Formula; Symmetry; Functional; Other spins edge below the valence band top [eV]; Other spins edge above the conduction band bottom [eV]
brannerite UTi2O6; -; r²SCAN+U; 2.37; 0.04
KCoAu3(CN)6; P312; DFT (r2SCAN); 0.14; 0.68
NaBa3NpO6; R-3c; r²SCAN+U; 1.67; 0.62
SrYbSi4N7; P63mc; DFT (r2SCAN); 0.03; 3.07
Ni(BrO4)2·6H2O; P-3; r²SCAN+rVV10; 0.13; 0.01
Cs3CuBr5; I422; r²SCAN+U+rVV10; 0.02; 4.05
Na3MnCr2S6; C2/m; DFT (r2SCAN); 0.78; 1.09
Ni2Fe3Nb(PO4)6; R3; r²SCAN+U; 0.01; 0.20
CsKTcF6; P-31c; DFT (r2SCAN); 2.74; 1.38
Fr2ThF7; C2/c; DFT (r2SCAN); 0.04; 6.54
KPuGeSe4; P21; r²SCAN+rVV10; 0.66; 0.69
TlCr2PaO8; C2/m; DFT (r2SCAN); 2.30; 0.60
EuBe3O4; P-62c; DFT (r2SCAN); 3.93; 0.17
Cs4VCl6; P4/mnc; r²SCAN+U+rVV10; 2.25; 0.13
Ce(HCO2)3; R3m; r²SCAN+U; 2.12; 0.63
RbV(SO4)2; P-3; r²SCAN+U; 1.56; 1.30
Na2CaPuBr8; P2/m; r²SCAN+U; 0.01; 1.19
K2AgPuCl6; P21/c; r²SCAN+U; 0.62; 1.64
MnGa2Cl8; Pc; r²SCAN+U+rVV10; 0.36; 0.00
Rb2CmF6; P-62m; DFT (r2SCAN); 0.22; 3.04
TlSrNpBr6; P-31c; r²SCAN+U; 0.84; 0.83
C4H16Cl4CuN2O2; C2/c; r²SCAN+rVV10; 0.08; 3.95
Na3CeSc2S6; C2/m; DFT (r2SCAN); 1.96; 0.05
YbAl3(BO3)4; R32; DFT (r2SCAN); 0.04; 6.04